Simulation summary

Cu₃AsSe₃S [Cm, #8], T = 300 K / r²SCAN / median mean free path of heat-carrying phonons: 99 nm / median group velocity vg of the heat carriers: 2.2 km/s / median relaxation time τ of the heat carriers: 40 ps
LaY3S6 [P21/m], at 600 K / r²SCAN / median mean free path of heat-carrying phonons: 17 nm / median group velocity vg of the heat carriers: 2.6 km/s / median relaxation time τ of the heat carriers: 6.2 ps
ZnHfN₂ [P3m1, #156], T = 300 K / r²SCAN / median mean free path of heat-carrying phonons: 32 nm / median group velocity vg of the heat carriers: 3.1 km/s / median relaxation time τ of the heat carriers: 10 ps
RbTlMgF₄ [I4mm, #107], T = 300 K / r²SCAN / median mean free path of heat-carrying phonons: 2.3 nm / median group velocity vg of the heat carriers: 1.9 km/s / median relaxation time τ of the heat carriers: 1.4 ps
ZnAl2Te4 [I-4], at 600 K / r2SCAN+rVV10 / median mean free path of heat-carrying phonons: 45 nm / median group velocity vg of the heat carriers: 1.9 km/s / median relaxation time τ of the heat carriers: 21 ps
anosovite-type tantalum(V) nitride, T = 600 K / r²SCAN / median mean free path of heat-carrying phonons: 31 nm / median group velocity vg of the heat carriers: 3.0 km/s / median relaxation time τ of the heat carriers: 10 ps
BeGaAlSe4 [I-4], at 300 K / r²SCAN / median mean free path of heat-carrying phonons: 130 nm / median group velocity vg of the heat carriers: 2.5 km/s / median relaxation time τ of the heat carriers: 47 ps
CmTeCl [P4/nmm, #129], T = 300 K / r2SCAN+rVV10 / median mean free path of heat-carrying phonons: 10 nm / median group velocity vg of the heat carriers: 2.0 km/s / median relaxation time τ of the heat carriers: 6.4 ps
antifluorite beryllium carbide, T = 300 K / r²SCAN / median mean free path of heat-carrying phonons: 61 nm / median group velocity vg of the heat carriers: 8.6 km/s / median relaxation time τ of the heat carriers: 6.8 ps
CaNb₂O₄ [Pbcm, #57], T = 300 K / r²SCAN / median mean free path of heat-carrying phonons: 68 nm / median group velocity vg of the heat carriers: 4.4 km/s / median relaxation time τ of the heat carriers: 14 ps
La2ScGaO6 [P21/c], at 300 K / r²SCAN / median mean free path of heat-carrying phonons: 62 nm / median group velocity vg of the heat carriers: 3.2 km/s / median relaxation time τ of the heat carriers: 18 ps
cobalt(II) hexafluorosilicate [R-3, #148], T = 300 K / r2SCAN+U / median mean free path of heat-carrying phonons: 25 nm / median group velocity vg of the heat carriers: 3.5 km/s / median relaxation time τ of the heat carriers: 6.8 ps
LiGaGeO₄ [R-3, #148], T = 600 K / r²SCAN / median mean free path of heat-carrying phonons: 34 nm / median group velocity vg of the heat carriers: 2.8 km/s / median relaxation time τ of the heat carriers: 11 ps
Ba3Ag2S4 [C2/m], at 300 K / r2SCAN+rVV10 / median mean free path of heat-carrying phonons: 12 nm / median group velocity vg of the heat carriers: 1.8 km/s / median relaxation time τ of the heat carriers: 6.4 ps
PbFCl-type NdSF, T = 300 K / r²SCAN / median mean free path of heat-carrying phonons: 27 nm / median group velocity vg of the heat carriers: 2.8 km/s / median relaxation time τ of the heat carriers: 8.8 ps
In₆TeO₁₂ [R-3, #148], T = 600 K / r²SCAN / median mean free path of heat-carrying phonons: 24 nm / median group velocity vg of the heat carriers: 3.0 km/s / median relaxation time τ of the heat carriers: 5.4 ps
schafarzikite-type MgSb₂O₄, T = 600 K / r²SCAN / median mean free path of heat-carrying phonons: 7.5 nm / median group velocity vg of the heat carriers: 2.2 km/s / median relaxation time τ of the heat carriers: 4.1 ps
rhodium diantimonide [P2₁/c, #14], T = 600 K / r²SCAN / median mean free path of heat-carrying phonons: 43 nm / median group velocity vg of the heat carriers: 2.4 km/s / median relaxation time τ of the heat carriers: 16 ps
SrAgF4 [C2/m], at 300 K / r²SCAN / median mean free path of heat-carrying phonons: 19 nm / median group velocity vg of the heat carriers: 2.2 km/s / median relaxation time τ of the heat carriers: 8.1 ps
CrTiVSe4 [Cm], at 600 K / r²SCAN / median mean free path of heat-carrying phonons: 17 nm / median group velocity vg of the heat carriers: 2.5 km/s / median relaxation time τ of the heat carriers: 6.4 ps
Ga3AlO6 [R-3], at 600 K / r²SCAN / median mean free path of heat-carrying phonons: 33 nm / median group velocity vg of the heat carriers: 4.4 km/s / median relaxation time τ of the heat carriers: 6.3 ps
MgZn₂BeO₄ [I-42m, #121], T = 300 K / r²SCAN / median mean free path of heat-carrying phonons: 83 nm / median group velocity vg of the heat carriers: 3.6 km/s / median relaxation time τ of the heat carriers: 20 ps
SrZrSi₂O₇ [C2, #5], T = 600 K / r²SCAN / median mean free path of heat-carrying phonons: 2.7 nm / median group velocity vg of the heat carriers: 2.9 km/s / median relaxation time τ of the heat carriers: 0.93 ps
BaSn2O3 [Cmcm], at 300 K / r²SCAN / median mean free path of heat-carrying phonons: 5.6 nm / median group velocity vg of the heat carriers: 1.8 km/s / median relaxation time τ of the heat carriers: 4.1 ps